Simulation summary

Cr4SnSe8 (space group R-3m)
functional: r2SCAN meta-GGA
mean phonon frequency ⟨ω⟩ for Cr atoms: 191 cm^-1
mean phonon frequency ⟨ω⟩ for Sn atoms: 87 cm^-1
mean phonon frequency ⟨ω⟩ for Se atoms: 136 cm^-1

orthorhombic Rb2NaCoF6 (space group #71)
functional: r²SCAN+U
mean phonon frequency ⟨ω⟩ for Rb atoms: 89 cm^-1
mean phonon frequency ⟨ω⟩ for Na atoms: 212 cm^-1
mean phonon frequency ⟨ω⟩ for Co atoms: 282 cm^-1
mean phonon frequency ⟨ω⟩ for F atoms: 252 cm^-1

tetragonal GaAlP2 (space group #122)
functional: r2SCAN meta-GGA
mean phonon frequency ⟨ω⟩ for Ga atoms: 178 cm^-1
mean phonon frequency ⟨ω⟩ for Al atoms: 315 cm^-1
mean phonon frequency ⟨ω⟩ for P atoms: 313 cm^-1

orthorhombic SrGe2O5 (space group #64)
functional: r2SCAN meta-GGA
mean phonon frequency ⟨ω⟩ for Sr atoms: 119 cm^-1
mean phonon frequency ⟨ω⟩ for Ge atoms: 292 cm^-1
mean phonon frequency ⟨ω⟩ for O atoms: 477 cm^-1

tetragonal BaPd2As2 (space group #139)
functional: r2SCAN meta-GGA
mean phonon frequency ⟨ω⟩ for Ba atoms: 95 cm^-1
mean phonon frequency ⟨ω⟩ for Pd atoms: 108 cm^-1
mean phonon frequency ⟨ω⟩ for As atoms: 147 cm^-1

orthorhombic Na2PbO2 (space group #60)
functional: r2SCAN meta-GGA
mean phonon frequency ⟨ω⟩ for Na atoms: 192 cm^-1
mean phonon frequency ⟨ω⟩ for Pb atoms: 94 cm^-1
mean phonon frequency ⟨ω⟩ for O atoms: 352 cm^-1

tetragonal Ba3SiO5 (space group #140)
functional: r2SCAN meta-GGA
mean phonon frequency ⟨ω⟩ for Ba atoms: 100 cm^-1
mean phonon frequency ⟨ω⟩ for Si atoms: 580 cm^-1
mean phonon frequency ⟨ω⟩ for O atoms: 377 cm^-1

monoclinic ZrTi2O6 (space group #8)
functional: r2SCAN meta-GGA
mean phonon frequency ⟨ω⟩ for Zr atoms: 181 cm^-1
mean phonon frequency ⟨ω⟩ for Ti atoms: 331 cm^-1
mean phonon frequency ⟨ω⟩ for O atoms: 437 cm^-1

monoclinic Cu(BF4)2 (space group #12)
functional: r²SCAN+rVV10
mean phonon frequency ⟨ω⟩ for Cu atoms: 193 cm^-1
mean phonon frequency ⟨ω⟩ for B atoms: 882 cm^-1
mean phonon frequency ⟨ω⟩ for F atoms: 366 cm^-1

SrSO4 (space group P21/c)
functional: r2SCAN meta-GGA
mean phonon frequency ⟨ω⟩ for Sr atoms: 130 cm^-1
mean phonon frequency ⟨ω⟩ for S atoms: 688 cm^-1
mean phonon frequency ⟨ω⟩ for O atoms: 504 cm^-1

hexagonal Zn2Cr3O8 (space group #186)
functional: r²SCAN+U
mean phonon frequency ⟨ω⟩ for Zn atoms: 180 cm^-1
mean phonon frequency ⟨ω⟩ for Cr atoms: 318 cm^-1
mean phonon frequency ⟨ω⟩ for O atoms: 465 cm^-1

beta-CuAlCl4
functional: r²SCAN+rVV10
mean phonon frequency ⟨ω⟩ for Cu atoms: 94 cm^-1
mean phonon frequency ⟨ω⟩ for Al atoms: 360 cm^-1
mean phonon frequency ⟨ω⟩ for Cl atoms: 185 cm^-1

monoclinic LiAg3Ir2O6 (space group #12)
functional: r2SCAN meta-GGA
average phonon wavenumber: 302 cm^-1
θ_D (from mean phonon frequency): 580 K
max. phononic bandgap width: 99 cm^-1
zero-point vibrational energy: 56.3 meV/atom
specific heat capacity at constant volume c_V (T = 298 K): 0.299 kJ/(kg K)

orthorhombic NaLa(CO3)2 (space group #26)
functional: r2SCAN meta-GGA
mean phonon frequency ⟨ω⟩ for Na atoms: 190 cm^-1
mean phonon frequency ⟨ω⟩ for La atoms: 135 cm^-1
mean phonon frequency ⟨ω⟩ for C atoms: 1009 cm^-1
mean phonon frequency ⟨ω⟩ for O atoms: 497 cm^-1

Ga2Se3 (space group I41md)
functional: r²SCAN+rVV10
mean phonon frequency ⟨ω⟩ for Ga atoms: 178 cm^-1
mean phonon frequency ⟨ω⟩ for Se atoms: 148 cm^-1

monoclinic BaSn2O2(OH)2 (space group #11)
functional: r²SCAN+rVV10
mean phonon frequency ⟨ω⟩ for Ba atoms: 96 cm^-1
mean phonon frequency ⟨ω⟩ for Sn atoms: 140 cm^-1
mean phonon frequency ⟨ω⟩ for O atoms: 375 cm^-1
mean phonon frequency ⟨ω⟩ for H atoms: 1623 cm^-1

cubic La3In2Ga3O12 (space group #230)
functional: r2SCAN meta-GGA
mean phonon frequency ⟨ω⟩ for La atoms: 139 cm^-1
mean phonon frequency ⟨ω⟩ for In atoms: 176 cm^-1
mean phonon frequency ⟨ω⟩ for Ga atoms: 246 cm^-1
mean phonon frequency ⟨ω⟩ for O atoms: 419 cm^-1

LaCuSb2 (space group P4/nmm)
functional: r²SCAN+rVV10
mean phonon frequency ⟨ω⟩ for La atoms: 109 cm^-1
mean phonon frequency ⟨ω⟩ for Cu atoms: 115 cm^-1
mean phonon frequency ⟨ω⟩ for Sb atoms: 110 cm^-1

rhombohedral CdS (space group #160)
functional: r²SCAN+rVV10
mean phonon frequency ⟨ω⟩ for Cd atoms: 100 cm^-1
mean phonon frequency ⟨ω⟩ for S atoms: 249 cm^-1

rhombohedral BaNi2(AsO4)2 (space group #148)
functional: r²SCAN+U
mean phonon frequency ⟨ω⟩ for Ba atoms: 78 cm^-1
mean phonon frequency ⟨ω⟩ for Ni atoms: 230 cm^-1
mean phonon frequency ⟨ω⟩ for As atoms: 331 cm^-1
mean phonon frequency ⟨ω⟩ for O atoms: 462 cm^-1

monoclinic Sr2ZnBiAs (space group #11)
functional: r²SCAN+rVV10
mean phonon frequency ⟨ω⟩ for Sr atoms: 102 cm^-1
mean phonon frequency ⟨ω⟩ for Zn atoms: 135 cm^-1
mean phonon frequency ⟨ω⟩ for Bi atoms: 69 cm^-1
mean phonon frequency ⟨ω⟩ for As atoms: 148 cm^-1